Simulation summary

r2SCAN+rVV10 run on CaO(100) on an InSe(0001) [P-6m2] substrate finished: ideal work of separation (W_sep) = 0.353 J/m^2, minimum distance across the interface d_min = 3.18 Å, interface dipole = -0.291 eV
r2SCAN run on MgPdPt4As (P4/mmm) finished: Pd 4d projected DOS at the Fermi level (states/eV per Pd atom) = 0.29, Pt 5d projected DOS at the Fermi level (states/eV per Pt atom) = 0.31, As 4s projected DOS at the Fermi level (states/eV per As atom) = 0.032, As 4p projected DOS at the Fermi level (states/eV per As atom) = 0.18